First-principles data

Within rVV10, Nb2O5 (Pmmn, #59) is found to have a unit cell volume of 201.8 Å³ and a number of formula units Z of 2.
Within rev-vdW-DF2, rutile-type ZrO2 is found to have a unit cell volume of 77.52 Å³ and a number of atoms in the cell of 6.
TaV3Ga2C2 (P3m1, #156) was studied in MACE-MPA-0 (machine-learned potential), where its unit cell volume equals 100.9 Å³ and its number of atoms in the cell equals 8.
CdLa3O (Pm-3m) was studied in OFR2, where its unit cell volume (Z = 1) equals 127.1 Å³.
Within DFT (r2SCAN), rock-salt CsF (Fm-3m, #225) is found to have a unit cell volume of 217.5 Å³ and a number of formula units Z of 4.
Rb2TaNbS6 (Imm2) was studied in hybrid DFT (HSE06) (remark: doubtful: the cells may differ in a second way, such as a distortion that only some of them made, so their differences needn't come from the stated change), where its unit cell volume equals 558.9 Å³, its number of atoms in the cell equals 20 and its volume per atom equals 27.94 Å³.
Within r2SCAN+rVV10, LaNi2Au3Sb4 (Amm2, #38) is found to have a unit cell volume of 434.2 Å³ and a number of atoms in the cell of 20.
Within PET-OMAD-S (machine-learned potential), ordered Sc0.8Ga0.2N (Immm, #71) is found to have a unit cell volume of 216.5 Å³ and a number of atoms in the cell of 20.
Within DFT (PBEsol), Ca3MoO6 (C2/m, #12) is found to have a unit cell volume of 258.0 Å³, a number of atoms in the cell of 20 and a volume per atom of 12.90 Å³.
Within DFT (r2SCAN), Ca2Zn3S5 (R3m, #160) is found to have a unit cell volume (hexagonal axes) of 707.1 Å³ and a number of atoms in the cell of 30.
AgAu3In4O8 (R-3m, #166) was studied in DFT (PBEsol), where its unit cell volume (hexagonal axes) equals 702.2 Å³ and its number of formula units Z equals 3.
ZrSeHBr (R3m, #160) was studied in rev-vdW-DF2, where its unit cell volume (hexagonal axes, 12 atoms) equals 227.4 Å³.